formula, symmetry, functional, result
As₂Se₃Tb₄, Cm, r2SCANh, cell volume V (Z = 6) 1474 Å³
AlH₆NaSr, F-43m, PBEsol, cell volume V 390.2 Å³; number of formula units Z 4
NiRhTaZn, I-4m2, r2SCAN, cell volume V 109.4 Å³; number of formula units Z 2; volume per atom 13.67 Å³
Cd₄SnTe₅, I4/mmm, r2SCAN, cell volume V (Z = 2) 576.5 Å³
HfZr2Ni3Ga3, Amm2, PBEsol, cell volume V 272.4 Å³; number of formula units Z 2
Al₂C₂Nb₃Ti, P-3m1, PET-OMAD-S (machine-learned potential), cell volume V 226.0 Å³; number of formula units Z 2
germanium tetrabromide, P-43m, SevenNet-0+D3(BJ) (machine-learned potential), cell volume V 187.5 Å³; number of formula units Z 1
Rb2TiNF3, Imm2, r2SCAN, cell volume V (14 atoms) 241.9 Å³